Within r²SCAN+U+rVV10, Cl8CrSn2Tl (space group P-1) is found to have a hole effective density of states (Nv) at 300 K of 7.6e+19 cm^-3, an E(VB) − E(VB−1) in the spin channel of the valence-band maximum of 0.26 eV and a splitting between the highest spin-up and highest spin-down valence states of 0.01 eV.

As2CaMnPd (space group I-4m2) was studied in DFT (r2SCAN), where its interband contribution to ε_2 at 3 eV equals 10 and its interband contribution to ε_2 at 5 eV equals 6.3.